[r2SCAN+U] MgNi2Fe3SbP6O24 (P1): Sb 5p orbital occupancy per atom = 1.1, Sb 5p-band center vs. VBM (occupied states) = -9.17 eV, P 3p orbital occupancy per atom = 1.0, P 3p-band center vs. VBM (occupied states) = -7.18 eV, O 2p orbital occupancy per atom = 5.1, O 2p-band center vs. VBM (occupied states) = -5.04 eV
[DFT-r2SCAN] Cu2Mg4Y (Cmmm): λ at the reflectance dip = 460 nm, reflectance R(λ_dip) = 64 %
[r2SCAN+rVV10 shifted to the HSE06 gap] RbMgAsS3 (P21/m): refractive index along the c axis at 589 nm = 2.31, refractive index n at 589 nm for polarisation normal to (100) = 2.83, refractive index nb at 589 nm = 3.19
[DFT (LDA)] Pt2Se3Te (P3m1): electronic density of states near the Fermi level (within about 0.4 eV) = 0.319 states/eV per atom
[DFT-r2SCAN] K2Zn(NH2)4 (potassium tetraamidozincate) (P2_1/c): minimum N–H interatomic distance = 1.02 Å, minimum Zn–N interatomic distance = 2.03 Å, minimum K–N interatomic distance = 2.78 Å
[r2SCAN shifted to the HSE06 gap] RbTl2In3F12 (R-3m): ordinary refractive index at 589 nm = 1.57, refractive index along the c axis at 589 nm = 1.61
[r2SCAN+U+rVV10 shifted to the HSE06 gap] TiCaRbCl6 (C2/c): refractive index (589 nm, 24° from c) = 1.68, n (λ = 589 nm, E at 24° to a) = 1.70, refractive index nb at 589 nm = 1.71
[DFT-PBEsol] Cu4TaMg (F-43m): incompressibility = 153 GPa
[DFT-r2SCAN] KNH2SO3 (potassium sulfamate) (Pbcm): c-axis electron effective mass = 0.51 m₀, electron mass parallel to the b-axis = 0.56 m₀, a-axis electron effective mass = 0.56 m₀
[DFT-r2SCAN] IrRuCoV (Pmmm), 193Ir Mössbauer spectrum: Ir isomer shift relative to Ir metal = 1.52 mm/s
[HSE12s] Ge2SSe2Te (P3m1): electronic density of states near the Fermi level (within about 0.2 eV) = 0.368 states/eV per atom
[PBEsol+D3] HgCdCs4Te4 (I222) (remark: doubtful: it includes the strain energy of another functional's geometry): excess enthalpy over a mechanical mixture of Ibam Cs2CdTe2 and Ibam Cs2HgTe2 = 0.374 meV atom⁻¹